DFT results

crystal	symmetry	method	unit cell volume [Å³]	number of atoms in the cell
K2LaBiSe4	P2/m, no. 10	WC	244.4	8